Computed values

r2SCAN+U run on Pt3CoO6 (Cmmm), 600 K finished: intragrain lattice thermal conductivity along a for a grain size of 100 nm = 7.0 W m-1 K-1, κL along b in a single 100 nm grain = 6.4 W m-1 K-1, intragranular κ_lat along the c axis (grain size 100 nm) = 11 W m-1 K-1
r2SCAN+rVV10 run on TiTaTe4 (P2/m) finished: Ta quadrupolar coupling constant CQ (absolute value) = 1385 MHz, highest-frequency Ta NQR line = 296 MHz
DFT (r2SCAN) run on Ni4Ti2HfAs4 (Pm) finished: number of electrons in occupied 5d states per Hf atom = 3.3, occupied Hf 5d band center relative to the Fermi level = -3.37 eV, number of electrons in occupied 3d states per Ti atom = 3.0, occupied Ti 3d band center relative to the Fermi level = -2.38 eV, number of electrons in occupied 3d states per Ni atom = 8.9, occupied Ni 3d band center relative to the Fermi level = -2.36 eV
r2SCAN+rVV10 run on C12H12N10O10S2Zn (P-1) finished: second-order elastic constant C24 = 3.2 GPa, second-order elastic constant C25 = -8.9 GPa, second-order elastic constant C26 = 0.9 GPa, second-order elastic constant C34 = 0.7 GPa, second-order elastic constant C35 = 0.3 GPa, second-order elastic constant C36 = 0.5 GPa
DFT (r2SCAN) run on BiAg2AsSe4 (Imma) finished: largest Ag–ligand distance in the first coordination shell = 2.934 Å
DFT (r2SCAN) run on Cs2S2O6 (P63mc) (remark: signs depend on the cell's orientation) finished: electro-optic coefficient r13 = -1.43 pm/V, electro-optic coefficient r51 = -0.43 pm/V, electro-optic coefficient r33 = 0.40 pm/V
r2SCAN with HSE06 band edges run on K2TeO3 (P-3), tellurium-site neodymium, at the defect's most favorable μ limit (remark: further charges may be stable) finished: formation energy at the VBM for charge state 0 = 2.56 eV, formation energy at the VBM for charge state -1 = 5.66 eV
r2SCAN+rVV10 with HSE06 band edges run on ZnTbCsSe3 (Cmcm), vacant selenium site, Wyckoff site 8f, x = 0, y = 0.38, z = 0.56, optimal growth conditions for forming this defect (remark: further charges may be stable) finished: defect formation energy E^f for a mid-gap Fermi level = 1.63 eV
DFT (r2SCAN) run on AgPd6Zr (P4/mmm) finished: unscreened Drude plasma energy = 4.45 eV, minimum unscreened plasma energy over polarizations = 3.90 eV, lowest-energy plasmon = 8.75 eV, αs (opaque sample) = 41 %, VLT (10 nm film) = 15 %, width of the energy range where the principal components of Re ε differ in sign = 0.00 eV
r2SCAN+rVV10 shifted to the HSE06 gap run on K2PdBr5 (I4mm) finished: refractive index at 589 nm (E ⊥ c) = 2.95, refractive index at 589 nm for light polarized along c = 2.39
DFT (r2SCAN) run on Pt2MgK2O6 (C2/m) finished: avg. Bader charge (K) = 0.85 e, avg. Bader charge (Mg) = 1.75 e, avg. Bader charge (Pt) = 1.52 e, avg. Bader charge (O) = -1.08 e
DFT (r2SCAN) run on SnMgP2O8 (C2/m), -0.5% (100) biaxial strain finished: calculated smallest valence-to-conduction band gap at the same k-point = 3.860 eV
DFT (r2SCAN) run on Fe15GaAl4 (P4/mmm) finished: number of electrons in occupied 3d states per Fe atom = 6.8, occupied Fe 3d band center relative to the Fermi level = -2.64 eV, number of electrons in occupied 4s states per Ga atom = 1.3, occupied Ga 4s band center relative to the Fermi level = -7.54 eV, number of electrons in occupied 4p states per Ga atom = 2.7, occupied Ga 4p band center relative to the Fermi level = -4.02 eV
DFT (r2SCAN) run on ZnSr2PN (P21/m) finished: ratio of bulk modulus to shear modulus = 1.63, longitudinal wave speed cL = 4.99 km/s, transverse speed of sound = 2.90 km/s, mean sound speed = 3.22 km/s, θ_Debye = 343 K, κL,min = 0.77 W m-1 K-1
r2SCAN+rVV10 run on RuOCl2 (Immm), 600 K (remark: These force constants put the top of the spectrum at 860 cm⁻¹, where frozen waves give 912, so the fit is doubtful) finished: κL along a = 25 W m-1 K-1, lattice thermal conductivity along [010] = 36 W m-1 K-1, LTC along the c-axis = 1.2 W m-1 K-1
DFT (r2SCAN) run on ZrV2Ga4 (I4/mmm), (101) surface, ending in 2 Ga over V finished: mean in-plane tensile surface stress = 1.9 N/m
DFT (r2SCAN) run on SiGe/La0.7Be0.3O1.35 interface (remark: a learned potential made the glass; this method failed its lab check) finished: insulator density = 5.687 g/cm³, electronic contribution to the insulator's dielectric constant = 3.991
r2SCAN+rVV10 run on Au2SrBaSb2 (P-3m1) finished: L* = 76, a* (CIELAB colour) = -5, CIELAB yellow-blue coordinate b* = 3, metric chroma C*ab = 6
DFT (r2SCAN) run on AlScO3 (R-3), 300 K finished: frequency ω at which the normalized cumulative κL reaches 50% = 111 cm⁻¹, frequency ω at which the normalized cumulative κL reaches 90% = 321 cm⁻¹
r2SCAN+rVV10 run on CuLuBaSe3 (Cmcm) finished: E_hull = 0.0 meV atom⁻¹, cohesive energy = 4.99 eV atom⁻¹, density = 6.86 g/cm³
r2SCAN+rVV10 run on InZnAsS (R3m) finished: calculated band gap = 0.49 eV
r2SCAN + SOC run on SnGa4Sb2Te (I-42m), hole carriers (remark: The undoped crystal's own electrons and holes change the coefficient by 10 μV/K or more up to 10¹⁸ per cm³ at 600 K and up to 10¹⁹ at 900 K, and the second set's often at heavier doping and lower temperature too. Those values, of which some even have their sign reversed, hang on the gap, and on giving electrons and holes the same relaxation time. r2SCAN usually makes a gap too narrow. HSE06 gives these bands a gap of 0.63 eV) finished: maximum power factor divided by relaxation time at room temperature with a Seebeck coefficient magnitude of at least 100 μV/K = 4.3 ×10¹⁰ W/(m K² s), maximum power factor divided by relaxation time at 600 K with a Seebeck coefficient magnitude of at least 100 μV/K = 15 ×10¹⁰ W/(m K² s), maximum power factor divided by relaxation time at 900 K with a Seebeck coefficient magnitude of at least 100 μV/K = 36 ×10¹⁰ W/(m K² s)
MACE-MPA-0+D3(BJ) (machine-learned potential) run on La3NOS2 (C2/m) finished: lowest zone-center optical phonon frequency (negative if imaginary) = 63.20 cm⁻¹
DFT (r2SCAN) run on Co6GeSi (P4/mmm) finished: volume magnetization μ0M = 1.31 T, electron spin polarisation at εF = -50 %
r2SCAN+rVV10 run on SrRa2S3 (P-3m1) finished: heat of formation = -2.33 eV atom⁻¹
r2SCAN+rVV10 with HSE06 band edges run on KF·2H2O (Pmc21), vacant potassium site, at the defect's most favorable μ limit (remark: further charges may be stable) finished: formation energy at the VBM for charge state 0 = 2.05 eV, formation energy at the VBM for charge state -1 = 4.93 eV
r2SCAN+U run on Ac2NiRhO6 (P21/c) finished: electron effective mass me* along the b direction = 8.1 mₑ, electron mass in a direction 19° away from the perpendicular to the b–c plane = 14 mₑ
HSE06 with spin-orbit coupling run on CdMg2Se3 (Cc) finished: linear spin-splitting coefficient at the conduction band minimum (HSE06) = 0.01 eV Å, Rashba character of the spin texture around the conduction band minimum in HSE06 = 0.00 %, ΔE_valley (VBM, HSE06) = 0.000 meV, Eg^dir − Eg (HSE06+SOC) = 0.00 eV
DFT (r2SCAN) run on AlCu2Ni5 (Pbam) finished: Al quadrupolar coupling constant CQ (absolute value) = 2.81 MHz, highest-frequency Al NQR line = 0.814 MHz
DFT (r2SCAN) run on Y2PdIn (P4/mmm) finished: plasma frequency = 4.50 eV, root-mean-square Fermi velocity = 6.26 ×10⁵ m/s, interconnect figure of merit ρλ = 15.8 ×10⁻¹⁶ Ω m², ωp,min = 3.96 eV, largest principal plasma frequency = 4.75 eV, product of resistivity and electron mean free path along the most favourable axis = 14.4 ×10⁻¹⁶ Ω m²
HLE17 run on AlCo2Si2 (P-3m1), -1% (0001) biaxial strain finished: D(E) averaged from about 0.2 eV below to about 0.2 eV above EF = 0.272 states/eV per atom
r2SCAN+rVV10 run on C10H10Cl4N4Zn (C2/c) finished: N–H nearest-neighbor distance = 1.01 Å, C–H nearest-neighbor distance = 1.08 Å, C–N nearest-neighbor distance = 1.34 Å, C–Cl nearest-neighbor distance = 1.73 Å, Zn–N nearest-neighbor distance = 2.02 Å, Zn–Cl nearest-neighbor distance = 2.27 Å